Calculated properties

Compound  Space group  Theory  Calculated whole band gap of the insulating spin [eV]
CaEu2Po3  P-3m1  r2SCAN+rVV10  1.77